compound  space group  case  method  result
PtSnS  P2_13, No. 198  -  r2SCAN meta-GGA  bulk over shear modulus 1.87; longitudinal sound speed 4.65 km/s; transverse sound speed 2.60 km/s; mean sound speed 2.89 km/s; Debye temperature 320 K; minimum lattice thermal conductivity 0.76 W/(m K)
PdCuAu6  I4/mmm, No. 139  -  EAM (force field)  shear modulus (Hill average) 33.70 GPa; Young's modulus (Hill average) 94.70 GPa; elastic constant C11 191.9 GPa; elastic constant C12 152.4 GPa; elastic constant C13 154.6 GPa; elastic constant C33 187.0 GPa
Hf2RuGa2  P4/mbm, No. 127  -  r2SCAN meta-GGA  formation energy -0.62 eV/atom
Cd4TeSe3(100)  Pmm2, No. 25  Cd2TeSe-terminated, with Cd2Se2 beneath, from the bulk band edges  HSE06 hybrid DFT  surface electron affinity 4.69 eV